Computed values

## MgAlGe [Pnma]
DFT (r2SCAN) results
elastic constant (C11): 101 GPa
elastic constant (C12): 41.0 GPa
elastic constant (C13): 53.5 GPa
elastic constant (C22): 110 GPa
elastic constant (C23): 51.9 GPa
elastic constant (C33): 95.5 GPa

## Sr2TbAlSe5 [Cmc21], F substituting for Se, at (0, 0.5, 0.91) on Wyckoff site 4a, growth optimized to form this defect
r²SCAN+rVV10 with HSE06 band edges results
formation energy with Fermi level at valence band top (charge +1): -0.79 eV
formation energy with Fermi level at valence band top (charge 0): 1.63 eV
formation energy with Fermi level at valence band top (charge -1): 4.29 eV

## CrAsO4 [I41md]
r²SCAN+U shifted to the HSE06 gap results
theoretical onset above band gap: 1.05 eV
onset of direct absorption at 10 per μm: 4.79 eV
direct absorption at 589 nm: 0.00 per μm
efficiency of an ideal solar cell 0.5 μm thick by direct absorption: 3.0 %

## Sr2NiIrIn4 [Amm2]
DFT (r2SCAN) results
field gradient Vzz (Ni): -1.78 ×10²¹ V/m²
field gradient's asymmetry (Ni): 0.75
quadrupole coupling size (Ni): 6.97 MHz
highest NQR line (Ni): 3.79 MHz

## barytocalcite BaCa(CO3)2, O-site vacancy, defect at 4f (0.35, 0.54, 0.11), synthesis conditions under which it forms most readily
r²SCAN with HSE06 band edges results
formation energy with Fermi level in mid gap: 2.03 eV

## half-Heusler ScNiSb [F-43m], at 300 K
DFT (r2SCAN) results
median free path (heat carriers): 45 nm
median speed (heat carriers): 2.9 km/s
median lifetime (heat carriers): 17 ps

## V5W3O20 [P-1]
hybrid DFT (HSE06) results
theoretical band gap: 1.84 eV

## BeGeN2(100) slab [Pna21], terminated by BeGeN2 over BeGeN2
DFT (r2SCAN) results
filled surface states above valence top: 0.53 eV
empty surface states below conduction bottom: 1.89 eV
tensile surface stress averaged over directions: -1.3 N/m

## CuPd2F11 [Ibam]
r²SCAN+rVV10 results
plasma frequency: 0.40 eV
rms Fermi velocity: 0.35 ×10⁵ m/s
resistivity times mean free path: 119 ×10⁻¹⁶ Ω m²
lowest plasma frequency: 0.37 eV
highest plasma frequency: 0.43 eV
resistivity times mean free path along best axis: 106 ×10⁻¹⁶ Ω m²

## Sc2CrC3 [Pbam]
DFT (r2SCAN) results
density: 4.42 g/cm³
energy above competing phases: 14 meV/atom
cohesive energy: 6.21 eV/atom
states at Fermi level: 0.34 per eV per atom

## C6H21BN3P [Cc]
r²SCAN+rVV10 results
bulk modulus: 10 GPa

## CsNp2Cl6 [C2/m]
r²SCAN+rVV10 results
hole mass (along b): 3.7 m_e
hole mass (at 9° from [10−1]): 4.5 m_e
hole mass (at 7° from [101]): 22 m_e